Calculated properties

Q: What does PET-MAD-S 1.6+D3(BJ) (machine-learned potential) give for C20H20S2 (space group P-1)?
A: The unit-cell volume (Z = 1) is 397.6 Å³ and the volume per atom is 9.468 Å³.

Q: What does SevenNet-0 (machine-learned potential) give for pyrochlore Lu2Zr2O7 (space group Fd-3m)?
A: The unit-cell volume is 1145 Å³ and the number of atoms in the cell is 88.

Q: What does DFT (PBEsol) give for Ti4CoAg3 (space group P4/mmm) (remark: doubtful: it relaxed to a cell whose proportions differ from the given one's by over 8%)?
A: The unit-cell volume is 123.0 Å³ and the number of atoms in the cell is 8.

Task: estimate the DFT-LDA result for fluorite-type CoSi2 (space group Fm-3m).
Answer: unit-cell volume 147.3 Å³ and number of formula units Z 4

Task: estimate the r2SCAN meta-GGA result for ZrCo2Ni (space group P4/mmm).
Answer: unit-cell volume 52.04 Å³ and number of atoms in the cell 4

Task: estimate the r2SCAN meta-GGA result for Sc3GeAs2 (space group Immm).
Answer: unit-cell volume 248.0 Å³ and number of atoms in the cell 12

Task: estimate the r2SCAN+U result for NiSeO3 (space group Pnma).
Answer: unit-cell volume 220.6 Å³ and number of formula units Z 4

Task: estimate the rev-vdW-DF2 result for NbWSe3Te (space group P3m1).
Answer: unit-cell volume 134.0 Å³ and number of atoms in the cell 6

Q: What does DFT (PBE) give for LiSi2N3 (space group Cmc21)?
A: The unit-cell volume is 237.4 Å³, the number of formula units Z is 4 and the volume per atom is 9.892 Å³.

Task: estimate the r2SCAN+rVV10 result for Rb2LiSbCl6 (space group Fm-3m).
Answer: unit-cell volume (Z = 4) 1088 Å³ and volume per atom 27.19 Å³

Task: estimate the HSE12s result for NaHgSbTe4 (space group I-4).
Answer: unit-cell volume 575.2 Å³ and number of atoms in the cell 14

Q: What does optB88-vdW give for Au2ClF3 (space group C2)?
A: The unit-cell volume (12 atoms) is 214.0 Å³.

Task: estimate the r2SCAN+rVV10 result for BaWC2 (space group P1).
Answer: unit-cell volume 1526 Å³ and number of atoms in the cell 80

Task: estimate the DFT (PBE) result for Sc2VRhSi3 (space group Pnma).
Answer: unit-cell volume 446.9 Å³ and number of atoms in the cell 28

Q: What does r2SCAN meta-GGA give for Ni2CdIn (space group Fm-3m)?
A: The unit-cell volume is 237.6 Å³ and the number of formula units Z is 4.

Task: estimate the r2SCAN meta-GGA result for Ta3Cr3C2N4 (space group P3m1).
Answer: unit-cell volume 120.1 Å³ and number of atoms in the cell 12

Task: estimate the SevenNet-0 (machine-learned potential) result for CaYAl2Si2 (space group C2/m).
Answer: unit-cell volume 255.6 Å³, number of formula units Z 2 and volume per atom 21.30 Å³

Q: What does r2SCAN meta-GGA give for Tl2HgS2 (space group P21/c)?
A: The unit-cell volume is 297.9 Å³ and the number of formula units Z is 2.

Q: What does MACE-MPA-0 (machine-learned potential) give for Ba2SrSi6 (space group C2/m)?
A: The unit-cell volume is 447.3 Å³, the number of atoms in the cell is 18 and the volume per atom is 24.85 Å³.

Q: What does PET-MAD-S 1.6 (machine-learned potential) give for hcp Cu (space group P63/mmc)?
A: The unit-cell volume is 22.90 Å³ and the number of atoms in the cell is 2.

Q: What does r2SCAN meta-GGA give for Cs2Ga2As2O (space group C2/m)?
A: The unit-cell volume (14 atoms) is 374.2 Å³.

Q: What does DFT (PBE) give for HfWC (space group P3m1)?
A: The unit-cell volume is 42.44 Å³ and the number of atoms in the cell is 3.

Task: estimate the DFT (PBEsol) result for Co5Zn3 (space group Cmmm).
Answer: unit-cell volume 180.2 Å³ and number of formula units Z 2

Q: What does r2SCAN+rVV10 give for Rh2NiAl3 (space group P4/mmm)?
A: The unit-cell volume (6 atoms) is 75.97 Å³ and the volume per atom is 12.66 Å³.

Q: What does GFN1-xTB (tight binding) give for WMoS2Se2 (space group Cm)?
A: The unit-cell volume is 217.6 Å³, the number of atoms in the cell is 12 and the volume per atom is 18.13 Å³.

Q: What does HSE06 hybrid DFT give for BeAlB (space group F-43m)?
A: The unit-cell volume (12 atoms) is 120.6 Å³.

Task: estimate the DFT-LDA result for NbC (niobium carbide) (space group P-6m2).
Answer: unit-cell volume (2 atoms) 22.73 Å³

Q: What does r2SCAN meta-GGA give for Am2Pd2Zn (space group Immm)?
A: The unit-cell volume is 218.9 Å³ and the number of atoms in the cell is 10.

Q: What does r2SCAN+D3(BJ) give for C10H6As4O4 (space group Fmmm)?
A: The unit-cell volume is 1412 Å³, the number of formula units Z is 4 and the volume per atom is 14.71 Å³.

Q: What does DFT (PBEsol) give for Zr2CoSb (space group P21/m)?
A: The unit-cell volume is 153.5 Å³ and the number of atoms in the cell is 8.

Task: estimate the PET-OMat-S (machine-learned potential) result for Cu2Sn2AsP2Sb (space group C2).
Answer: unit-cell volume 388.3 Å³ and number of formula units Z 2

Task: estimate the r2SCAN+rVV10 result for InGe3Te (space group P3m1).
Answer: unit-cell volume 277.1 Å³ and number of formula units Z 2